With PBEsol, we obtain for SrCaMgAsP (space group Cmc21, orthorhombic) an isotropic shear modulus μ (Hill approximation) of 32.42 GPa, a Young's modulus (Voigt–Reuss–Hill average) of 79.10 GPa, a ν (Hill average) of 0.220, an isotropic aggregate VP of 5.127 km/s and a polycrystalline transverse sound velocity of 3.072 km/s. Calculations on Sc3Tl2InTe6 (space group C2/m, monoclinic) with PET-OMat-S (machine-learned potential) yield an isotropic shear modulus μ (Hill approximation) of 21.22 GPa, a Young's modulus (Voigt–Reuss–Hill average) of 52.26 GPa, a highest zone-center phonon frequency of the computed cell of 229.1 cm-1, a mixing energy relative to ScInTe2 and ScTlTe2 in the R-3m structure of 0.976 meV per atom, a ν (Hill average) of 0.231 and an isotropic aggregate VP of 3.134 km/s. With PET-OMat-S (machine-learned potential), we obtain for V5C4N (space group R-3m) an isotropic shear modulus μ (Hill approximation) of 185.3 GPa, a Young's modulus (Voigt–Reuss–Hill average) of 455.7 GPa, an elastic stiffness constant C11 of 532.0 GPa, an elastic stiffness constant C12 of 148.1 GPa, an elastic stiffness constant C13 of 160.6 GPa and an elastic stiffness constant C33 of 525.8 GPa. Calculations on Fr2Rb3KH6 (space group Cm, monoclinic) with PET-MAD-S 1.6 (machine-learned potential) yield an isotropic shear modulus μ (Hill approximation) of 9.34 GPa, a Young's modulus (Voigt–Reuss–Hill average) of 22.75 GPa, a highest zone-center phonon frequency of the computed cell of 713.5 cm-1, a mixing energy relative to FrK2H3 and FrRb2H3 in the P-3m1 structure of 1.246 meV per atom, a ν (Hill average) of 0.218 and an isotropic aggregate VP of 2.685 km/s. Calculations on Mg2Au3Zn3 (space group Amm2) with PET-MAD-S 1.6 (machine-learned potential) yield an isotropic shear modulus μ (Hill approximation) of 29.05 GPa, a Young's modulus (Voigt–Reuss–Hill average) of 78.22 GPa, a ν (Hill average) of 0.346, an isotropic aggregate VP of 3.456 km/s, a polycrystalline transverse sound velocity of 1.677 km/s and an elastic-constant Debye temperature TD of 219.1 K. Calculations on MgZn4Se4Te (space group Imm2, orthorhombic) with PET-MAD-S 1.6 (machine-learned potential) yield an isotropic shear modulus μ (Hill approximation) of 25.77 GPa, a Young's modulus (Voigt–Reuss–Hill average) of 66.83 GPa, a ν (Hill average) of 0.297, an isotropic aggregate VP of 4.250 km/s, a polycrystalline transverse sound velocity of 2.285 km/s and an elastic-constant Debye temperature TD of 261.4 K. With PBEsol, we obtain for HgAs2 (space group P-3m1, trigonal) an isotropic shear modulus μ (Hill approximation) of 17.20 GPa, a Young's modulus (Voigt–Reuss–Hill average) of 45.18 GPa, an elastic stiffness constant C11 of 89.94 GPa, an elastic stiffness constant C12 of 21.08 GPa, an elastic stiffness constant C13 of 30.82 GPa and an elastic stiffness constant C33 of 40.46 GPa. Calculations on KAgTiF6 (space group P312, trigonal) with PBEsol yield an isotropic shear modulus μ (Hill approximation) of 7.97 GPa, a Young's modulus (Voigt–Reuss–Hill average) of 21.42 GPa, an elastic stiffness constant C11 of 48.48 GPa, an elastic stiffness constant C12 of 34.86 GPa and an elastic stiffness constant C13 of 14.32 GPa. With PET-OMAD-S (machine-learned potential), we obtain for InGaSe2 (space group R-3m) an isotropic shear modulus μ (Hill approximation) of 20.80 GPa, a Young's modulus (Voigt–Reuss–Hill average) of 54.93 GPa, an elastic stiffness constant C11 of 79.97 GPa, an elastic stiffness constant C12 of 37.39 GPa, an elastic stiffness constant C13 of 38.55 GPa and an elastic stiffness constant C33 of 71.29 GPa. With SevenNet-l3i5 (machine-learned potential), we obtain for Cs2PbF2Cl2 (space group I4/mmm, tetragonal) an isotropic shear modulus μ (Hill approximation) of 10.78 GPa, a Young's modulus (Voigt–Reuss–Hill average) of 27.44 GPa, an elastic stiffness constant C11 of 45.86 GPa, an elastic stiffness constant C12 of 17.86 GPa, an elastic stiffness constant C13 of 6.42 GPa and an elastic stiffness constant C33 of 33.07 GPa. With MACE-MPA-0 (machine-learned potential), we obtain for VSTe (space group I212121, orthorhombic) an isotropic shear modulus μ (Hill approximation) of 8.25 GPa, a Young's modulus (Voigt–Reuss–Hill average) of 20.95 GPa, a ν (Hill average) of 0.270, an isotropic aggregate VP of 2.546 km/s, a polycrystalline transverse sound velocity of 1.430 km/s and an elastic-constant Debye temperature TD of 154.4 K. Calculations on ZrSnTe4 (space group I-4, tetragonal) with PET-OMAD-S (machine-learned potential) yield an isotropic shear modulus μ (Hill approximation) of 7.28 GPa, a Young's modulus (Voigt–Reuss–Hill average) of 18.20 GPa, an elastic stiffness constant C11 of 15.84 GPa, an elastic stiffness constant C12 of 6.00 GPa, an elastic stiffness constant C13 of 11.14 GPa and an elastic stiffness constant C33 of 31.90 GPa. Calculations on Mg6In2N (space group Fm-3m, cubic) with PET-OMAD-S (machine-learned potential) yield an isotropic shear modulus μ (Hill approximation) of 24.97 GPa, a Young's modulus (Voigt–Reuss–Hill average) of 64.21 GPa, an elastic stiffness constant C11 of 74.44 GPa, an elastic stiffness constant C12 of 37.73 GPa, an elastic stiffness constant C44 of 30.69 GPa and a ν (Hill average) of 0.286. Calculations on LiZnSn (space group F-43m, cubic) with PET-OMAD-S (machine-learned potential) yield an isotropic shear modulus μ (Hill approximation) of 12.25 GPa, a Young's modulus (Voigt–Reuss–Hill average) of 33.49 GPa, an elastic stiffness constant C11 of 56.01 GPa, an elastic stiffness constant C12 of 34.75 GPa, an elastic stiffness constant C44 of 13.47 GPa and a ν (Hill average) of 0.367. Calculations on Zr2Hf3TiO2 (space group Imm2, orthorhombic) with MACE-MPA-0 (machine-learned potential) yield an isotropic shear modulus μ (Hill approximation) of 51.56 GPa, a Young's modulus (Voigt–Reuss–Hill average) of 138.0 GPa, a highest zone-center phonon frequency of the computed cell of 414.0 cm-1, a mixing energy relative to ZrTi2O and ZrHf2O in the Cmmm structure of -0.468 meV per atom, a ν (Hill average) of 0.338 and an isotropic aggregate VP of 4.622 km/s. Calculations on KLiGeF6 (space group P312, trigonal) with PET-MAD-S 1.6 (machine-learned potential) yield an isotropic shear modulus μ (Hill approximation) of 17.20 GPa, a Young's modulus (Voigt–Reuss–Hill average) of 44.03 GPa, an elastic stiffness constant C11 of 61.26 GPa, an elastic stiffness constant C12 of 23.02 GPa, an elastic stiffness constant C13 of 20.25 GPa and an elastic stiffness constant C33 of 52.17 GPa. With MACE-MPA-0 (machine-learned potential), we obtain for MoNi2Ga (space group P4/mmm, tetragonal) an isotropic shear modulus μ (Hill approximation) of 72.69 GPa, a Young's modulus (Voigt–Reuss–Hill average) of 195.5 GPa, an elastic stiffness constant C11 of 296.6 GPa, an elastic stiffness constant C12 of 148.2 GPa, an elastic stiffness constant C13 of 185.0 GPa and an elastic stiffness constant C33 of 259.2 GPa. With PET-MAD-S 1.6+D3(BJ) (machine-learned potential), we obtain for KZn2AlS4 (space group I-42m) an isotropic shear modulus μ (Hill approximation) of 15.22 GPa, a Young's modulus (Voigt–Reuss–Hill average) of 41.36 GPa, an elastic stiffness constant C11 of 100.2 GPa, an elastic stiffness constant C12 of 57.93 GPa, an elastic stiffness constant C13 of 47.30 GPa and an elastic stiffness constant C33 of 39.35 GPa. With MACE-MPA-0+D3(BJ) (machine-learned potential), we obtain for ordered Hg0.6Zn0.4S (space group R3m, rhombohedral) an isotropic shear modulus μ (Hill approximation) of 16.76 GPa, a Young's modulus (Voigt–Reuss–Hill average) of 46.06 GPa, an elastic stiffness constant C11 of 85.09 GPa, an elastic stiffness constant C12 of 43.75 GPa, an elastic stiffness constant C13 of 46.04 GPa and an elastic stiffness constant C33 of 111.4 GPa. With HSE06, we obtain for BaSrScRuO6 (space group F-43m, cubic) (remark: not the ground state) an isotropic shear modulus μ (Hill approximation) of 99.14 GPa, a Young's modulus (Voigt–Reuss–Hill average) of 248.2 GPa, an elastic stiffness constant C11 of 314.7 GPa, an elastic stiffness constant C12 of 92.65 GPa, an elastic stiffness constant C44 of 91.91 GPa and a largest local spin magnetic moment μ_spin of 1.820 Bohr magnetons. With SevenNet-l3i5 (machine-learned potential), we obtain for Ni2PdIn (space group P4/mmm, tetragonal) an isotropic shear modulus μ (Hill approximation) of 51.14 GPa, a Young's modulus (Voigt–Reuss–Hill average) of 136.4 GPa, an elastic stiffness constant C11 of 187.6 GPa, an elastic stiffness constant C12 of 123.1 GPa, an elastic stiffness constant C13 of 111.2 GPa and an elastic stiffness constant C33 of 169.8 GPa. With MACE-MPA-0 (machine-learned potential), we obtain for Hf3Nb3Sn2 (space group R-3, rhombohedral) an isotropic shear modulus μ (Hill approximation) of 55.60 GPa, a Young's modulus (Voigt–Reuss–Hill average) of 142.8 GPa, an elastic stiffness constant C11 of 180.4 GPa, an elastic stiffness constant C12 of 68.13 GPa, an elastic stiffness constant C13 of 79.62 GPa and an elastic stiffness constant C33 of 176.3 GPa. Calculations on La2CoNiC (space group P4/mmm) with MACE-MPA-0 (machine-learned potential) yield an isotropic shear modulus μ (Hill approximation) of 23.53 GPa, a Young's modulus (Voigt–Reuss–Hill average) of 65.00 GPa, an elastic stiffness constant C11 of 153.4 GPa, an elastic stiffness constant C12 of 66.91 GPa, an elastic stiffness constant C13 of 33.85 GPa and an elastic stiffness constant C33 of 250.3 GPa. With PET-OMat-S (machine-learned potential), we obtain for MgZrCd (space group P4/nmm) an isotropic shear modulus μ (Hill approximation) of 26.21 GPa, a Young's modulus (Voigt–Reuss–Hill average) of 68.35 GPa, an elastic stiffness constant C11 of 101.8 GPa, an elastic stiffness constant C12 of 24.97 GPa, an elastic stiffness constant C13 of 52.38 GPa and an elastic stiffness constant C33 of 63.04 GPa.